Calculated properties

## BaMnH2Cl8 in C2/m
r2SCAN+U+rVV10 results
energy above hull (E_hull): 58 meV per atom
D_calc: 2.84 g/cm³

## monoclinic Mg₂FeTa₂O₈ in C2/c
r2SCAN+U results
energy above hull (E_hull): 12 meV per atom
D_calc: 6.74 g/cm³
spin-orbit-corrected formation energy per atom: -2.928 eV atom⁻¹

## RbPbGaTe3 in Cmcm
r2SCAN+rVV10 results
energy above hull (E_hull): 33 meV per atom
crystal binding energy relative to isolated atoms: 3.11 eV atom⁻¹
D_calc: 5.72 g/cm³
spin-orbit-corrected formation energy per atom: -0.659 eV atom⁻¹

## RaCe2VO5 in Immm
r2SCAN+U results
energy above hull (E_hull): 9 meV per atom
D_calc: 7.55 g/cm³

## trigonal CsRbTcI₆ in P312
r2SCAN+rVV10 results
energy above hull (E_hull): 140 meV per atom
crystal binding energy relative to isolated atoms: 2.71 eV atom⁻¹
D_calc: 3.95 g/cm³
spin-orbit-corrected formation energy per atom: -0.815 eV atom⁻¹

## trigonal Cs₂GdTbTe₄ in P-3m1
r2SCAN+rVV10 results
remark: 4f levels left out
energy above hull (E_hull): 0.0 meV per atom
D_calc: 5.79 g/cm³
net moment μ_net not counting the terbium 4f electrons: 0.00 μB per formula unit

## monoclinic Na₂CeVO₄ in P2/m
r2SCAN+U results
energy above hull (E_hull): 108 meV per atom
D_calc: 4.88 g/cm³

## monoclinic TlNpBr₅ in C2/c
r2SCAN+rVV10 results
energy above hull (E_hull): 51 meV per atom
crystal binding energy relative to isolated atoms: 3.50 eV atom⁻¹
D_calc: 5.79 g/cm³
spin-orbit-corrected formation energy per atom: -1.375 eV atom⁻¹

## SrNpBr6 in R-3
r2SCAN+U results
energy above hull (E_hull): 0.0 meV per atom
D_calc: 4.56 g/cm³

## Fe2OF3 in Amm2
r2SCAN+U results
energy above hull (E_hull): 29 meV per atom
D_calc: 4.40 g/cm³

## tetragonal Ca₄As₂S in I-42d
DFT (r2SCAN) results
energy above hull (E_hull): 17 meV per atom
crystal binding energy relative to isolated atoms: 4.10 eV atom⁻¹
D_calc: 3.30 g/cm³

## monoclinic AgCdO₂ in C2/m
DFT (r2SCAN) results
energy above hull (E_hull): 6 meV per atom
crystal binding energy relative to isolated atoms: 3.11 eV atom⁻¹
D_calc: 8.05 g/cm³

## triclinic LiMn₂Cl₆ in P1
r2SCAN+U results
energy above hull (E_hull): 37 meV per atom
D_calc: 2.76 g/cm³

## rhombohedral K₂NaV₃F₁₂ in R-3
r2SCAN+U results
energy above hull (E_hull): 32 meV per atom
D_calc: 2.91 g/cm³

## orthorhombic KTm₂Cu₃Se₅ in Cmcm
DFT (r2SCAN) results
remark: 4f levels left out
energy above hull (E_hull): 6 meV per atom
D_calc: 6.57 g/cm³

## SrZr6O2F22 in P63mc
DFT (r2SCAN) results
energy above hull (E_hull): 0.0 meV per atom
crystal binding energy relative to isolated atoms: 6.02 eV atom⁻¹
D_calc: 4.91 g/cm³